film of crystalline TaW on a-Al2O3; r2SCAN with HSE06 band edges (remark: a learned potential made the glass; doubtful); hole Schottky barrier 4.193 eV
a-Ti0.9Sc0.1O1.95/1L MoTe2 interface; r2SCAN with hybrid band edges (remark: a learned potential made the glass; this method failed its lab check); valence band discontinuity (barrier for holes) 3.437 eV